DFT results

the RPA on formation and cohesion (on r²SCAN's orbitals) predicts that Ti₃W₅Ir₂ (P4/mmm) has a cohesive energy E_coh from ACFDT-RPA of 7.42 eV atom⁻¹. the RPA on formation and cohesion (on r²SCAN's orbitals) gives TaW₄Si₁₀ (I4/mmm) a cohesive energy E_coh from ACFDT-RPA of 6.06 eV atom⁻¹ and a RPA formation energy of -0.297 eV atom⁻¹.